When Co2TcO7H3 in P-3 is calculated with r2SCAN+U+rVV10, the energy cost of exfoliation per unit area (ΔE_exf) is 12.4 meV Å⁻² and the non-dispersion part of the exfoliation energy is 2.9 meV Å⁻².
When HfIn2F6 in P-3m1 is calculated with r2SCAN+rVV10, the energy cost of exfoliation per unit area (ΔE_exf) is 17.9 meV Å⁻², the E_exf per atom is 56 meV/atom, the ionization potential (IP) of the isolated layer is 6.25 eV and the electron affinity of the monolayer is 1.88 eV.